First-principles data

Task: estimate the r²SCAN+U+rVV10 result for F7MnSi [P21, no. 4].
Answer: unit cell volume 229.5 Å³ and number of formula units Z 2

Q: What does PBE+D3(BJ) give for AlGa2P3 [I-4m2, no. 119]?
A: The unit cell volume (12 atoms) is 244.0 Å³.

Q: What does r2SCAN give for B6Nb3Ta2 [Cmmm, no. 65]?
A: The unit cell volume is 236.3 Å³ and the number of atoms in the cell is 22.

Q: What does r2SCAN give for As6GeHf4Pb [I-42m, no. 121]?
A: The unit cell volume is 474.4 Å³, the number of formula units Z is 2 and the volume per atom is 19.77 Å³.

Task: estimate the r²SCAN+rVV10 result for Bi5O9Sr [P1, no. 1].
Answer: unit cell volume (Z = 1) 254.5 Å³ and volume per atom 16.97 Å³

Q: What does HSE06 give for Mg2O6ScTa [R3, no. 146]?
A: The unit cell volume (hexagonal axes) is 328.5 Å³ and the number of atoms in the cell is 30.

Task: estimate the r²SCAN+rVV10 result for SnReS4 [P-6m2].
Answer: unit cell volume (6 atoms) 121.6 Å³

Task: estimate the PBE result for bismuth arsenate [Cmmm, no. 65].
Answer: unit cell volume 159.4 Å³ and number of atoms in the cell 12

Task: estimate the r2SCAN result for B4Ir3La2Ru2 [Fmmm, no. 69].
Answer: unit cell volume 634.5 Å³ and number of formula units Z 4

Task: estimate the r²SCAN+D3(BJ) result for NbSe2Te2W [P3m1, no. 156].
Answer: unit cell volume (Z = 1) 142.6 Å³

Task: estimate the LDA result for Bi3InN4 [Pm-3m, no. 221].
Answer: unit cell volume 122.7 Å³ and number of atoms in the cell 8

Task: estimate the PBE+U result for Mg2MnO6Ru [P21/c, no. 14].
Answer: unit cell volume (Z = 2) 206.0 Å³ and volume per atom 10.30 Å³

Q: What does HSE06 give for Al8Mg7N8O8Sn [P1, no. 1]?
A: The unit cell volume (32 atoms) is 363.8 Å³ and the volume per atom is 11.37 Å³.

Q: What does r2SCAN give for brannerite-type magnesium metavanadate?
A: The unit cell volume (Z = 2) is 202.3 Å³.

Task: estimate the PBEsol result for AsK2Li4Sb [Pmm2, no. 25].
Answer: unit cell volume (8 atoms) 199.7 Å³

Task: estimate the PBE result for Cl2IRb2 [Cmmm, no. 65].
Answer: unit cell volume (Z = 4) 1021 Å³

Task: estimate the PBEsol result for scandium fluoride [P63/mmc, no. 194].
Answer: unit cell volume 78.29 Å³ and number of atoms in the cell 8

Task: estimate the r²SCAN+D3(BJ) result for At4Ca4Cl3F [I-42m, no. 121].
Answer: unit cell volume (Z = 2) 720.0 Å³

Q: What does PET-OMAD-S (machine-learned potential) give for WS2O [Cmme] (remark: doubtful: it relaxed to a cell whose proportions differ from the given one's by over 8%)?
A: The unit cell volume (16 atoms) is 353.3 Å³ and the volume per atom is 22.08 Å³.

Q: What does r2SCAN give for Nb6PtC4 [Cmcm]?
A: The unit cell volume is 579.5 Å³ and the number of formula units Z is 4.

Q: What does r2SCAN give for AlMn2Ti [Fm-3m, no. 225]?
A: The unit cell volume is 225.9 Å³ and the number of atoms in the cell is 16.

Task: estimate the r2SCAN result for Co2H9Y2 [C2/m, no. 12].
Answer: unit cell volume 217.6 Å³ and number of atoms in the cell 26

Task: estimate the PBEsol result for cubic double perovskite MoO6Sr2Zn.
Answer: unit cell volume 495.1 Å³ and number of formula units Z 4

Q: What does r2SCAN give for LuO7ScTi2 [C2, no. 5]?
A: The unit cell volume is 299.3 Å³ and the number of atoms in the cell is 22.

Q: What does r2SCAN give for niobium oxyphosphate [Cc, no. 9]?
A: The unit cell volume is 360.1 Å³ and the number of atoms in the cell is 28.

Q: What does HSEsol give for Rh2SiP2Te [P21]?
A: The unit cell volume is 198.8 Å³ and the number of atoms in the cell is 12.

Task: estimate the LC-ωPBE result for Fr4Zn2Cd2Sb3As [Imm2].
Answer: unit cell volume (24 atoms) 888.1 Å³

Q: What does PBEsol give for Nb2NiPt [I4/mmm, no. 139]?
A: The unit cell volume is 119.0 Å³ and the number of atoms in the cell is 8.

Task: estimate the r²SCAN+U result for HfV5O14 [Pca21].
Answer: unit cell volume (80 atoms) 1300 Å³ and volume per atom 16.25 Å³

Task: estimate the r2SCAN result for NaTaO3 [R-3].
Answer: unit cell volume (hexagonal axes, 30 atoms) 384.7 Å³

Q: What does r2SCAN give for Mg32MnRh31Si32 [Cm]?
A: The unit cell volume (192 atoms) is 2943 Å³.

Task: estimate the r²SCAN+U result for CaO48V16Zn15 [P1, no. 1].
Answer: unit cell volume 870.4 Å³ and number of atoms in the cell 80